Computed values

Q: What does r2SCAN give for Sr2CaSbO6 (space group C2/m)?
A: The plasma frequency ωp is 0.99 eV, the RMS Fermi velocity is 0.90 ×10⁵ m/s, the ρλ is 49.2 ×10⁻¹⁶ Ω m², the minimum plasma frequency is 0.88 eV, the plasma frequency along the direction where it is highest is 1.08 eV and the ρλ along the most favorable axis is 40.2 ×10⁻¹⁶ Ω m².

Q: What does BLYP give for In2H2I3Br (space group Fmm2)?
A: The average electron effective mass is 0.28 mₑ.

Task: estimate the r2SCAN+rVV10 result for Hg2SnBr8 (space group C2/m).
Answer: centre of gravity of the occupied Br 4p states with respect to the top of the valence band -1.83 eV

Q: What does rev-vdW-DF2 give for Ti2WC2 (space group P4/mbm) (remark: doubtful: it includes the strain energy of another functional's geometry)?
A: The formation energy from the elements is -0.43 eV atom⁻¹.